We ran HSE06+D3 on Bi4Se3Te3 (R3m, rhombohedral) and found that its unit cell volume (hexagonal axes) is 948.0 Å³ and its number of formula units Z is 3.